Computed values

Calculations on ThNi4Cd in F-43m with r2SCAN yield a per-atom electron population of the occupied Th(6d) states of 3.5, a centroid of the occupied Th 6d PDOS (E_F = 0) of -3.05 eV, a per-atom electron population of the occupied Th(5f) states of 0.7, a centroid of the occupied Th 5f PDOS (E_F = 0) of -1.79 eV, a per-atom electron population of the occupied Ni(3d) states of 8.9 and a centroid of the occupied Ni 3d PDOS (E_F = 0) of -1.79 eV.
With r²SCAN+rVV10, we obtain for C8H14MgN4O8 in P21/c a per-atom electron population of the occupied C(2p) states of 2.4, an occupied C 2p band center relative to the valence band maximum of -5.60 eV, a per-atom electron population of the occupied O(2p) states of 5.0, an occupied O 2p band center relative to the valence band maximum of -3.68 eV, a per-atom electron population of the occupied N(2p) states of 3.8 and an occupied N 2p band center relative to the valence band maximum of -5.22 eV.
With r2SCAN, we obtain for Sc3HfTi2N6 in C2/m a per-atom electron population of the occupied Sc(3d) states of 1.5, a centroid of the occupied Sc 3d PDOS (E_F = 0) of -4.18 eV, a per-atom electron population of the occupied Hf(5d) states of 2.2, a centroid of the occupied Hf 5d PDOS (E_F = 0) of -4.92 eV, a per-atom electron population of the occupied Ti(3d) states of 2.4 and a centroid of the occupied Ti 3d PDOS (E_F = 0) of -3.82 eV.
With r2SCAN, we obtain for VRuB in P-62m a per-atom electron population of the occupied V(3d) states of 3.8, a centroid of the occupied V 3d PDOS (E_F = 0) of -2.75 eV, a per-atom electron population of the occupied Ru(4d) states of 7.2, a centroid of the occupied Ru 4d PDOS (E_F = 0) of -4.04 eV, a per-atom electron population of the occupied B(2p) states of 2.6 and a centroid of the occupied B 2p PDOS (E_F = 0) of -4.41 eV.
Calculations on Au2ZnSn2 in P21/m with r2SCAN yield a per-atom electron population of the occupied Sn(5p) states of 2.7 and a centroid of the occupied Sn 5p PDOS (E_F = 0) of -3.49 eV.
With r2SCAN, we obtain for Gd3MnAlS7 in P63 a per-atom electron population of the occupied S(3p) states of 4.8 and an occupied S 3p band center relative to the valence band maximum of -2.77 eV.
Calculations on KHg(HF2)F4 in P-1 with r2SCAN yield a per-atom electron population of the occupied K(3p) states of 6.0, an occupied K 3p band center relative to the valence band maximum of -9.28 eV, a per-atom electron population of the occupied Hg(5d) states of 9.1, an occupied Hg 5d band center relative to the valence band maximum of -6.18 eV, a per-atom electron population of the occupied H(1s) states of 0.3 and an occupied H 1s band center relative to the valence band maximum of -4.77 eV.
Calculations on PuSe2Br2 in P-1 with r²SCAN+rVV10 yield a per-atom electron population of the occupied Pu(6d) states of 2.3, a per-atom electron population of the occupied Pu(5f) states of 5.1, an occupied Pu 5f band center relative to the valence band maximum of -1.32 eV, a per-atom electron population of the occupied Se(4p) states of 4.1, an occupied Se 4p band center relative to the valence band maximum of -2.35 eV and a per-atom electron population of the occupied Br(4p) states of 5.2.
With r2SCAN, we obtain for P21/c clinopyroxene LiScSi2O6 a per-atom electron population of the occupied Sc(3d) states of 1.2, an occupied Sc 3d band center relative to the valence band maximum of -2.63 eV, a per-atom electron population of the occupied Si(3p) states of 0.9, an occupied Si 3p band center relative to the valence band maximum of -4.08 eV, a per-atom electron population of the occupied O(2p) states of 5.1 and an occupied O 2p band center relative to the valence band maximum of -2.25 eV.
With r2SCAN, we obtain for AcIrAsO in P4/nmm a per-atom electron population of the occupied As(4s) states of 1.6, a centroid of the occupied As 4s PDOS (E_F = 0) of -12.52 eV, a per-atom electron population of the occupied As(4p) states of 3.4, a centroid of the occupied As 4p PDOS (E_F = 0) of -4.94 eV, a per-atom electron population of the occupied O(2p) states of 4.6 and a centroid of the occupied O 2p PDOS (E_F = 0) of -4.19 eV.
With r²SCAN+rVV10, we obtain for AuSn5Te4 in I4/mmm a per-atom electron population of the occupied Au(5d) states of 9.7, a centroid of the occupied Au 5d PDOS (E_F = 0) of -4.59 eV, a per-atom electron population of the occupied Sn(5s) states of 1.8, a centroid of the occupied Sn 5s PDOS (E_F = 0) of -6.58 eV, a per-atom electron population of the occupied Sn(5p) states of 2.1 and a per-atom electron population of the occupied Te(5s) states of 1.8.
With r²SCAN+rVV10, we obtain for FrCuSb2S4 in C2/c a per-atom electron population of the occupied Cu(3d) states of 9.7, an occupied Cu 3d band center relative to the valence band maximum of -1.61 eV, a per-atom electron population of the occupied Sb(5s) states of 1.8, an occupied Sb 5s band center relative to the valence band maximum of -8.75 eV, a per-atom electron population of the occupied Sb(5p) states of 2.5 and a per-atom electron population of the occupied S(3p) states of 4.7.
With r²SCAN+rVV10, we obtain for Cu2SnTe4 in I-42m a per-atom electron population of the occupied Cu(3d) states of 9.7, a centroid of the occupied Cu 3d PDOS (E_F = 0) of -2.73 eV, a per-atom electron population of the occupied Sn(5s) states of 1.4, a centroid of the occupied Sn 5s PDOS (E_F = 0) of -7.86 eV, a per-atom electron population of the occupied Sn(5p) states of 2.3 and a per-atom electron population of the occupied Te(5s) states of 1.8.
With r2SCAN, we obtain for Pd8Al2Se in P4/mmm a per-atom electron population of the occupied Pd(4d) states of 9.3, a centroid of the occupied Pd 4d PDOS (E_F = 0) of -3.00 eV, a per-atom electron population of the occupied Al(3p) states of 1.9, a centroid of the occupied Al 3p PDOS (E_F = 0) of -4.01 eV, a per-atom electron population of the occupied Se(4p) states of 4.3 and a centroid of the occupied Se 4p PDOS (E_F = 0) of -5.46 eV.
Calculations on CaAgIn in P-62m with r2SCAN yield a per-atom electron population of the occupied Ag(4d) states of 9.8, a centroid of the occupied Ag 4d PDOS (E_F = 0) of -5.27 eV, a per-atom electron population of the occupied In(5s) states of 1.5, a centroid of the occupied In 5s PDOS (E_F = 0) of -5.42 eV, a per-atom electron population of the occupied In(5p) states of 2.8 and a centroid of the occupied In 5p PDOS (E_F = 0) of -2.16 eV.
Calculations on ordered Hf0.5Zr0.5 in Pmma with r2SCAN yield a per-atom electron population of the occupied Hf(5d) states of 3.0, a centroid of the occupied Hf 5d PDOS (E_F = 0) of -1.67 eV, a per-atom electron population of the occupied Zr(4d) states of 3.1 and a centroid of the occupied Zr 4d PDOS (E_F = 0) of -1.66 eV.
With r²SCAN+rVV10, we obtain for LaAcCuSe4 in P21/m a per-atom electron population of the occupied La(5d) states of 1.8, a per-atom electron population of the occupied La(4f) states of 0.2, a centroid of the occupied La 4f PDOS (E_F = 0) of -2.12 eV, a per-atom electron population of the occupied Cu(3d) states of 9.7, a centroid of the occupied Cu 3d PDOS (E_F = 0) of -2.75 eV and a per-atom electron population of the occupied Ac(6d) states of 1.8.
With r²SCAN+rVV10, we obtain for Cs2PaPu2Se6 in C2/m a per-atom electron population of the occupied Pu(5f) states of 5.3, an occupied Pu 5f band center relative to the valence band maximum of -1.27 eV, a per-atom electron population of the occupied Se(4p) states of 4.6 and an occupied Se 4p band center relative to the valence band maximum of -3.00 eV.
Calculations on Y6BiTe5 in C2/m with r²SCAN+rVV10 yield a per-atom electron population of the occupied Y(4d) states of 2.2, a per-atom electron population of the occupied Bi(6s) states of 1.6, a centroid of the occupied Bi 6s PDOS (E_F = 0) of -11.70 eV, a per-atom electron population of the occupied Bi(6p) states of 3.9, a centroid of the occupied Bi 6p PDOS (E_F = 0) of -3.06 eV and a per-atom electron population of the occupied Te(5s) states of 1.6.
Calculations on Ba2InSnO6 in Fm-3m with r2SCAN yield a per-atom electron population of the occupied Sn(5s) states of 0.6, a centroid of the occupied Sn 5s PDOS (E_F = 0) of -6.06 eV, a per-atom electron population of the occupied Sn(5p) states of 0.9, a centroid of the occupied Sn 5p PDOS (E_F = 0) of -3.39 eV, a per-atom electron population of the occupied O(2p) states of 5.1 and a centroid of the occupied O 2p PDOS (E_F = 0) of -1.46 eV.
Calculations on C2H8N5O3P in P21/c with r²SCAN+rVV10 yield a per-atom electron population of the occupied C(2p) states of 1.9, an occupied C 2p band center relative to the valence band maximum of -7.25 eV, a per-atom electron population of the occupied H(1s) states of 0.5, an occupied H 1s band center relative to the valence band maximum of -8.08 eV, a per-atom electron population of the occupied P(3p) states of 1.5 and an occupied P 3p band center relative to the valence band maximum of -6.78 eV.
Calculations on Ta2V3W6 in C2/m with r2SCAN yield a per-atom electron population of the occupied Ta(5d) states of 4.1, a centroid of the occupied Ta 5d PDOS (E_F = 0) of -2.05 eV, a per-atom electron population of the occupied V(3d) states of 3.9, a centroid of the occupied V 3d PDOS (E_F = 0) of -1.50 eV, a per-atom electron population of the occupied W(5d) states of 5.0 and a centroid of the occupied W 5d PDOS (E_F = 0) of -2.49 eV.
Calculations on ordered Hg0.75Cd0.25Te in P-43m with r²SCAN+rVV10 yield a per-atom electron population of the occupied Hg(5d) states of 10, a centroid of the occupied Hg 5d PDOS (E_F = 0) of -6.95 eV, a per-atom electron population of the occupied Cd(4d) states of 10, a centroid of the occupied Cd 4d PDOS (E_F = 0) of -8.63 eV, a per-atom electron population of the occupied Te(5s) states of 1.9 and a centroid of the occupied Te 5s PDOS (E_F = 0) of -11.23 eV.
With r2SCAN, we obtain for BiTiNbO6 in P1 a per-atom electron population of the occupied Nb(4d) states of 2.5, an occupied Nb 4d band center relative to the valence band maximum of -4.19 eV, a per-atom electron population of the occupied O(2p) states of 4.9 and an occupied O 2p band center relative to the valence band maximum of -2.78 eV.